We ran r²SCAN+rVV10 with HSE06 band edges on Pmc21 InGaN2(100) [wurtzite (11-20)] on Pnma SrSnO3(010) and found that its valence offset (film less substrate) is 1.99 eV and its conduction offset (film less substrate) is 0.0121 eV.

When AgScSeS in Cm is calculated with r²SCAN, the electron density of states mass is 0.72 m_e, the effective density of conduction states at 300 K is 1.5e+19 per cm³, the distance to the next conduction band is 1.47 eV, the hole mass is 0.37 m_e, the hole density of states mass is 0.46 m_e and the effective density of valence states at 300 K is 7.9e+18 per cm³.